Simulation summary

formula	space group	case	theory	remark	formation energy per atom [eV/atom]
ZrSiC$_2$	R3m, rhombohedral	-	PBE	-	-0.01
BaLuCuSe$_3$	Cmcm, orthorhombic	-	HSE06	-	-1.78
Cu$_2$CoRhO$_4$	C2/m, monoclinic	-	r²SCAN	-	-0.94
NaTaS$_2$	P6$_3$mc, hexagonal	-	r²SCAN	-	-1.35
Sr$_2$SnWO$_6$	P2$_1$, monoclinic	nonmagnetic calculation	r2SCAN+U	-	-2.52
Sr2PtAs	Fm-3m	-	r²SCAN	-	-0.90
LiAg3O2	Ibam	-	PBEsol+D3	-	-0.67
SrPbMo2O8	I-4	-	r²SCAN	doubtful: it includes the strain energy of another functional's geometry	-2.39